TcH8As4O16 [No. 2]; HSE06+D3; volume per atom 11 Å3/atom
vanadium [No. 227]; r²SCAN; λ at the reflectance dip 440 nm; reflectance R(λ_dip) 52 %